Computed values

Calculations on Pt$_2$NiMg$_8$ (space group C2/m, monoclinic) with r2SCAN meta-GGA yield a Ni 3d electron count per atom (filled states) of 9.2, a centroid of the occupied Ni 3d PDOS (E$_F$ = 0) of -1.48 eV, a Pt 5d electron count per atom (filled states) of 9.5 and a centroid of the occupied Pt 5d PDOS (E$_F$ = 0) of -3.42 eV.

With GFN1-xTB (tight binding), we obtain for GaAl$_6$P$_4$As$_3$ (space group R3m, rhombohedral) a V/N of 22 Å³/atom.

With r2SCAN meta-GGA, we obtain for a (001) slab of SnCoMn$_2$ (space group Imm2, orthorhombic) (terminated by MnSn over Co and, on the other side, terminated by Mn over Co) an average surface energy of 1.31 J m-2 and a mean tensile surface stress τ (in-plane average) of 1.2 N/m.

Calculations on Sn$_3$In$_4$ (space group P2$_1$/m, monoclinic) with r2SCAN meta-GGA yield an E$_{form}$ of 0.1 eV/atom.

Calculations on CdCu$_2$O$_4$ (space group I4$_1$/a, tetragonal) with r2SCAN meta-GGA yield an E$_{form}$ of -0.9 eV/atom.

With r2SCAN meta-GGA, we obtain for a random alloy of (Al$_x$As$_{1-x}$)$_2$O$_3$ (x = 0.875) (space group R$\bar{3}$c, rhombohedral) a heat of mixing of 123.7 meV per atom, an interaction parameter of mixing Ω$_{mix}$ of 2.828 eV per shared site, a theoretical density of 4.20 g cm⁻³ and an excess volume relative to Vegard's law of -6.5 %.

Calculations on CsK3Cl4 (space group Cmmm) (+1.5% biaxial strain in the (010) plane) with HSE06+BSE yield an E$_b$^exc of the direct-exciton ground state of 1.151 eV, an energy of the lowest optically active exciton of 4.970 eV and a n at 589 nm including e–h interaction of 1.694.

Calculations on Re$_2$NS$_2$Cl$_{11}$ (space group C2/c, monoclinic) with r2SCAN+rVV10 yield an E$_{form}$ of -0.6 eV/atom.

With r2SCAN with spin–orbit coupling, we obtain for K$_5$Te$_3$ (space group I4/m, tetragonal) an electronic band gap at the r2SCAN+SOC level of 0.32 eV.

With r2SCAN shifted to the HSE06 gap, we obtain for Ba2CaGa2O6 (space group I4/mmm) a photon energy at which the direct absorption coefficient reaches 1 μm⁻¹ of 3.50 eV, a calculated E$_{onset}$ − E$_g$ of 0.68 eV, a photon energy at which the direct absorption coefficient reaches 10 μm⁻¹ of 5.22 eV, an optical absorption coefficient for vertical transitions at a wavelength of 589 nm of 0.00 per μm and an ideal PCE at 0.5 μm absorber thickness (direct transitions only) of 1.0 %.

Calculations on NaSi$_2$N$_3$ (space group Cmc2$_1$, orthorhombic) (calculated at 300 K) with r2SCAN meta-GGA yield a frequency at 50% cumulative lattice thermal conductivity of 102 cm-1 and a frequency at 90% cumulative lattice thermal conductivity of 326 cm-1.

With r2SCAN with spin–orbit coupling, we obtain for MnCaBaTe$_3$ (space group Cmcm, orthorhombic) a magnetocrystalline anisotropy energy per unit volume of 0.097 MJ/m³ and a MCA energy of 0.12 meV per magnetic atom.

With BEEF-vdW, we obtain for Ga$_4$NiMn$_7$V$_4$ (space group P$\bar{4}$3m, cubic) (remark: doubtful: it includes the strain energy of another functional's geometry) a formation energy referenced to the Fm$\bar{3}$m phases of VMn$_2$Ga and VNi$_2$Ga of -12.16 meV per atom.

Calculations on LaAsO3 (space group P21/c) with r2SCAN meta-GGA yield a stiffness matrix element C$_{11}$ of 120 GPa, a stiffness matrix element C$_{12}$ of 46.6 GPa, a stiffness matrix element C$_{13}$ of 46.0 GPa, a stiffness matrix element C$_{22}$ of 210 GPa, a stiffness matrix element C$_{23}$ of 49.6 GPa and a stiffness matrix element C$_{33}$ of 166 GPa.

Calculations on W$_3$VCN$_3$ (space group P3m1, trigonal) with PBEsol+DMFT yield a long-time d-shell moment in the paramagnet (maximum over sites) of 0.123 μ_B, a maximum equal-time d-shell moment of 1.723 μ_B and a QP mass enhancement of 1.045.

With r2SCAN meta-GGA, we obtain for PtNb$_5$Ta$_2$ (space group I4/mmm, tetragonal) a calculated SOC-corrected band gap of 0.00 eV.

Calculations on a Sn–F defect pair (Sn$_{\mathrm{Si}}$–F$_{\mathrm{i}}$) in c-Si with r2SCAN meta-GGA yield a binding energy for Sn$_{\mathrm{Si}}^{0}$ + F$_{\mathrm{i}}^{+1}$ -> (Sn$_{\mathrm{Si}}$-F$_{\mathrm{i}}$)$^{+1}$ (positive means attraction) of -0.11 eV and a binding energy for Sn$_{\mathrm{Si}}^{0}$ + F$_{\mathrm{i}}^{-1}$ -> (Sn$_{\mathrm{Si}}$-F$_{\mathrm{i}}$)$^{-1}$ (positive means attraction) of 0.09 eV.

Calculations on O on N's site next to a vacancy of N in β-Si3N4 (space group P63/m) with r2SCAN meta-GGA yield a binding energy for O$_{\mathrm{N}}^{+1}$ + V$_{\mathrm{N}}^{+1}$ -> (O$_{\mathrm{N}}$-V$_{\mathrm{N}}$)$^{+2}$ (positive means attraction) of -0.43 eV and a binding energy for O$_{\mathrm{N}}^{+1}$ + V$_{\mathrm{N}}^{-1}$ -> (O$_{\mathrm{N}}$-V$_{\mathrm{N}}$)$^{0}$ (positive means attraction) of 1.51 eV.

With HSEsol, of the electrons alone, at long wavelengths, we obtain for GaZnPS (space group R3m, rhombohedral) a birefringence of 0.059 and a n of 2.642.

With r2SCAN meta-GGA, we obtain for Y12Ni6Si (space group Im-3) a V/N of 24 Å³/atom.

With HSE06 hybrid DFT, we obtain for ferrosilite (FeSiO$_3$) (space group Pbca, orthorhombic) a calculated VBM–CBM gap of 3.2 eV.

With PET-MAD-S 1.6+D3(BJ) (machine-learned potential), we obtain for a sheet of LaFAt2 (space group R3m) (3 layers) an energy of cleavage of 0.3 J m-2.

Calculations on PtPdNbTa (space group P4mm, tetragonal) with r2SCAN meta-GGA yield an average Bader volume per Ta atom of 15.0 Å³, an average Bader volume per Nb atom of 14.9 Å³, an average Bader volume per Pd atom of 17.1 Å³ and an average Bader volume per Pt atom of 19.6 Å³.

With HSE06 hybrid DFT, we obtain for a Hf–N defect pair (Hf$_{\mathrm{Ga}}$–N$_{\mathrm{O}}$) in β-Ga$_2$O$_3$ a binding energy for Fermi level at the host's own trapped hole's level (positive means attraction) of -2.39 eV, a binding energy for E$_F$ = E$_v$ + E$_g$/2 (positive means attraction) of 0.04 eV, a binding energy for n-type limit, E$_F$ = E$_c$ (positive means attraction) of 0.42 eV and a binding energy for neutral defects (positive means attraction) of 2.13 eV.